Compound & Space group & Case & Functional & Remark & Result \\
\hline
Ag5 Pt1 & P$\bar{6}$2m & - & DFT-r2SCAN & - & volume 16.9 Å³/atom \\
As1 F3 O4 Sn3 & R3 & - & DFT-HSE06 & - & computed band gap 4.64 eV \\
Rh1 Sc8 Zn2 & C2/m & - & DFT-r2SCAN & - & plasma frequency 1.92 eV; rms Fermi velocity 2.17 ×10⁵ m/s; resistivity times mean free path 30.5 ×10⁻¹⁶ Ω m²; lowest plasma frequency 1.65 eV; highest plasma frequency 2.13 eV; resistivity times mean free path along best axis 26.3 ×10⁻¹⁶ Ω m² \\
Na2 O8 S2 & P$\bar{1}$ & - & r2SCAN shifted to the HSE06 gap & - & refractive index at 589 nm (at 45° from a) 1.52; refractive index at 589 nm (at 9° from b) 1.52; refractive index at 589 nm (at 28° from c) 1.64 \\
Au1 Ga1 Ni2 & Cmmm & - & LDA+SOC & - & density of states within about 0.2 eV of the Fermi level 0.568 states/eV per atom \\
Al1 Ti5 & P$\bar{6}$m2 & external pressure of 10 GPa & optB88-vdW & - & volume 15.7 Å³/atom \\
GdSb2O4I & P4/mmm & - & DFT-HSE06 & - & computed least direct gap 1.98 eV; computed band gap with spin-orbit coupling 1.24 eV \\
Cu5Zn2Al2 & C2/m & - & DFT-r2SCAN & - & elastic constant (C46) -2.2 GPa \\
In2 Mg7 & P$\bar{3}$1m & - & DFT-r2SCAN & - & mean Bader basin volume (Mg) 17.6 Å³; mean Bader basin volume (In) 41.0 Å³ \\
C$_{16}$H$_{10}$N$_2$O$_3$ & P$\bar{1}$ & - & r2SCAN+rVV10 & - & electron effective mass 8.80 m_e \\
CoRhTe4 & P21/c & - & DFT-r2SCAN & - & plasma frequency 1.62 eV; rms Fermi velocity 3.59 ×10⁵ m/s; resistivity times mean free path 72.3 ×10⁻¹⁶ Ω m²; lowest plasma frequency 1.35 eV; highest plasma frequency 1.89 eV; resistivity times mean free path along best axis 57.2 ×10⁻¹⁶ Ω m² \\
Bi2 O4 Sr1 & C2/m & O vacancy (V$_{O}$), crystallographic site 4i, (x, y, z) = (0.33, 0, 0.58) & DFT-HSE06 & further charges may be stable & zero phonon line (hole capture at charge +1) 2.24 eV; relaxation energy (hole capture at charge +1) 1.80 eV; mean phonon energy (hole capture at charge +1) 27 meV; lower bound on the Huang Rhys factor (hole capture at charge +1) 68.0; classical barrier to nonradiative capture (hole capture at charge +1) 0.03 eV \\
C$_{18}$H$_{24}$N$_2$O$_{10}$S$_2$ & P$\bar{1}$ & - & r2SCAN+rVV10 & - & nearest neighbours (H–O) 1.01 Å; nearest neighbours (H–N) 1.03 Å; nearest neighbours (C–H) 1.08 Å; nearest neighbours (C–O) 1.23 Å; nearest neighbours (C–C) 1.39 Å; nearest neighbours (O–S) 1.46 Å \\
rhombohedral Bi$_2$Te$_3$ & - & - & r2SCAN+rVV10 & - & thermal pressure at 300 K (a) 1.4 MPa/K; thermal pressure at 300 K (b) 1.4 MPa/K; thermal pressure at 300 K (c) 0.93 MPa/K \\
CaFe(NO)(CN)$_5$·4H$_2$O & P$\bar{1}$ & - & r2SCAN+rVV10 shifted to the HSE06 gap & - & onset of direct absorption at 1 per μm 4.15 eV; computed onset above band gap 0.02 eV; onset of direct absorption at 10 per μm 4.83 eV; direct absorption at 589 nm 0.00 per μm; efficiency of an ideal solar cell 0.5 μm thick by direct absorption 0.0 % \\
Cd2 F8 Rh1 & C2/m & - & DFT-r2SCAN & - & energy above hull 9 meV/atom; cohesive energy 3.46 eV/atom; density 5.55 g/cm³ \\